With PBEsol, we obtain for Sr2WCO6 [P-1, triclinic] a density of 6.523 g/cm³, a mean distance to the nearest neighbour of 2.052 Å, a lattice constant a of 5.472 Å, a lattice constant b of 5.472 Å, a lattice constant c of 5.540 Å and a mean distance from the C site to its 6 nearest neighbours of 2.023 Å.
Calculations on InTaN2 [I-42d, tetragonal] with HSE06 yield a calculated least direct gap of 1.83 eV.
As measured, WOF4 (monoclinic, C2/m) has a formation enthalpy of -1394.5 kJ/mol (298 K). With HSE06, we obtain for WOF4 (tungsten(VI) oxytetrafluoride) [P-1, triclinic] (remark: it relaxed far from the starting structure) an energy of formation of -2.6 eV per atom.
With r²SCAN, we obtain for Zr5CuBi3 (11-20) [P6_3/mcm, hexagonal] (Zr-terminated, with 2 Bi beneath) a surface energy of 1.2 J/m².
With r²SCAN, we obtain for YPd9Sn2 [P4/mmm, tetragonal] a colour CIELAB (L*) of 82, a colour CIELAB (a*) of -2, a colour CIELAB (b*) of 2 and a colour CIELAB (C*) of 3.
Calculations on SrAs3 [C2/m] with r²SCAN with spin–orbit coupling yield a valence spin splitting of 0.00 meV, a valence spin splitting coefficient α of 0.00 eV Å, a conduction spin splitting of 0.00 meV and a conduction spin splitting coefficient α of 0.00 eV Å.
With HSE06, we obtain for electrons trapped by the film itself in amorphous Al28.57Mg14.29O57.14 (site-averaged) (remark: this method missed its lab check; a learned potential made the glass; only 2 of 6 sites gave a value) a vertical level above valence band (charge -1 to -2) of 6.37 eV and a vertical level below conduction band (charge -1 to -2) of -1.13 eV.
Calculations on the LaCuOSe(102) [P4/nmm]/InGaAs2(100) [P-4m2] [zincblende (110)] heterojunction with r²SCAN+rVV10 with HSE06 band edges yield a valence offset (film less substrate) of -0.40 eV and a conduction offset (film less substrate) of 1.66 eV.
With r²SCAN, we obtain for CaY2Zr3N6 [C2/m, monoclinic] a daylight through a 10 nm film of 92 %, a width of hyperbolic range of 0.00 eV and a mean interband ε2 from 800 to 2500 nm of 2.4.
With r²SCAN with spin–orbit coupling, we obtain for electrons in C2H5KN3O4PS [P-1] a Seebeck coefficient at 600 K (doping 1e+18 per cm³) of -731 μV/K, a Seebeck coefficient at 600 K (doping 1e+19 per cm³) of -532 μV/K, a Seebeck coefficient at 600 K (doping 1e+20 per cm³) of -333 μV/K and a Seebeck coefficient at 600 K (doping 1e+21 per cm³) of -127 μV/K.
Calculations on Ti3Ru [Fm-3m, cubic] (at 10 GPa) with BEEF-vdW yield a density of states within about 0.2 eV of the Fermi level of 1.553 states/eV per atom, a mean Fermi velocity of 3.095 10⁵ m/s, a spin polarisation near the Fermi level of -10.52 % and a largest spin moment on one atom of 0.701 μB.
Calculations on Sr2In3Ge [Cm, monoclinic] with r²SCAN yield a shear modulus of 20.7 GPa, a Young's modulus of 53.0 GPa, a Poisson ratio of 0.28, a density of 5.74 g/cm³, a hydrostatic bulk modulus of 40.0 GPa and a universal anisotropy index of 1.1.